Simulation summary

crystal & space group & method & atomic volume [Å3/atom] \\
\hline
monoclinic Na$_{4}$Ti$_{11}$O$_{24}$ & C2/m & r²SCAN & 12.1 \\